Calculated properties

Calculations on CrAsO4 (Pnma) with r²SCAN+U and HSE06 yield a largest ωLO among the polar modes of 952 1/cm. Calculations on Sc₅GaN₆ (C2/m) (+1% biaxial strain parallel to (001)) with r2SCAN yield a hole effective mass mh* harmonically averaged over directions of 0.431 m₀, a strain energy per atom of 3.199 meV atom⁻¹ and an average in-plane stress (σxx + σyy)/2 (tensile > 0) of 4.822 GPa. With r²SCAN+rVV10, we obtain for Cs5AuBr4 (I4/mmm) a formation energy per atom of -1.66 eV per atom. With r2SCAN, we obtain for SrScRuO₆ (P312) an average Bader charge of Sr of 1.70 e, an average Bader charge of Sc of 2.09 e, an average Bader charge of Ru of 2.40 e and an average Bader charge of O of -1.03 e. Calculations on Er₂NiAs₂ (P6₃/mmc) with r2SCAN yield a spectral reflectance R(λ) at 450 nm of 39 %, a spectral reflectance R(λ) at 550 nm of 41 %, a spectral reflectance R(λ) at 633 nm of 40 % and a spectral reflectance R(λ) at 650 nm of 39 %. With r2SCAN, we obtain for Li₂Co₂Rh₂Ga₅ (Pmmn) a ρ_calc of 7.96 g/cc, an E_compound − E_competing phases of 7 meV atom⁻¹, an E_coh per atom of 3.87 eV per atom and a D(EF) of 0.35 per eV per atom. Calculations on Zr₅Ge₃ (P6₃/mcm) with r2SCAN yield an atomic volume of 19.9 Å³/atom. With r2SCAN, we obtain for Sr₄RhO₆ (R3̄c) a single-axis rms displacement u_rms (Sr, 0 K) of 0.039 angstrom, a single-axis rms displacement u_rms (Rh, 0 K) of 0.030 angstrom and a single-axis rms displacement u_rms (O, 0 K) of 0.058 angstrom.